Calculated properties

Within r2SCAN+D4, B1 PbSe is found to have a TO phonon at Γ of 38.0 cm⁻¹. Experimentally, it has a zone-centre TO phonon of 5.4 meV (far-infrared reflection).